DFT results

hafnium vanadium antimonide Hf6VSb2 (space group No. 189), shear strain of +5.4% between the [1-100] and [0001] directions by PBEsol+DMFT → electronic heat capacity coefficient γ 19.143 mJ/(mol K²)
Co-Pt-Au-Cu compound Co2Pt4AuCu (space group No. 99), +3% biaxial strain parallel to (110) by PBEsol+DMFT → electronic heat capacity coefficient γ 120.40 mJ/(mol K²)
Hf-Co-Ga compound HfCo6Ga5 (space group No. 65), (010)-oriented surface, thickness t = 6.1 Å by PBEsol+DMFT → electronic heat capacity coefficient γ 70.15 mJ/(mol K²)
HoCoC (space group P42/mmc) by PBEsol+DMFT → electronic heat capacity coefficient γ 17.556 mJ/(mol K²)
Y-Co-Ga compound Y3Co2Ga (space group No. 123), -0.75% biaxial strain parallel to (001) by PBEsol+DMFT → electronic heat capacity coefficient γ 26.958 mJ/(mol K²)
Sr-Ir-Rh compound Sr2IrRh3 (space group No. 166) by PBEsol+DMFT → electronic heat capacity coefficient γ 19.410 mJ/(mol K²)
NiB (space group I41/amd), (110) surface, 4.1 Å film by PBEsol+DMFT → electronic heat capacity coefficient γ 1.948 mJ/(mol K²)
TiNiC (space group P-62m) by PBEsol+DMFT → electronic heat capacity coefficient γ 1.641 mJ/(mol K²)